Calculated properties

Hf2GeTiO8 in P-4m2
functional: PET-OMat-S (machine-learned potential)
unit-cell volume (Z = 1): 129.9 Å³

Ta2W2Se5Te3 in P3m1
functional: rev-vdW-DF2
cell volume: 276.8 Å³
number of formula units Z: 1

xenotime YPO4 in I41/amd
functional: MACE-MPA-0 (machine-learned potential)
conventional cell volume: 297.0 Å³
number of atoms in the cell: 24
volume per atom: 12.37 Å³

VFe2B2 in Pmmn
functional: DFT-PBE
cell volume: 186.8 Å³
number of formula units Z: 4

SrNiPdGe in P-6m2
functional: DFT-r2SCAN
unit cell volume (Z = 2): 164.4 Å³

CrAu2 in I4/mmm
functional: r2SCAN+rVV10
cell volume: 100.0 Å³
number of atoms in the cell: 6

Cs2SnAs2 in Ibam
functional: r2SCAN+rVV10
conventional cell volume: 785.2 Å³
number of formula units Z: 4

Y4In2Se7 in C2/m
functional: r2SCAN+rVV10
unit cell volume: 4399 Å³
number of formula units Z: 12